First-principles data

* LiSrSi3 (I4mm, #107): r2SCAN ρ 3.09 g/cm³, cohesive energy 3.69 eV/atom, electronic density of states at the Fermi level N(EF) 0.20 per eV per atom
* Na4MnH6 (Im-3m, #229): r2SCAN ρ 1.71 g/cm³, cohesive energy 2.13 eV/atom
* KCu2Se2 (I4/mmm, #139): r²SCAN+rVV10 ρ 5.15 g/cm³, energy relative to the most stable decomposition products -28 meV atom⁻¹, cohesive energy 3.56 eV/atom, electronic density of states at the Fermi level N(EF) 0.50 per eV per atom
* MgZnTiO4 (Imma, #74): r2SCAN ρ 4.50 g/cm³, cohesive energy 5.52 eV/atom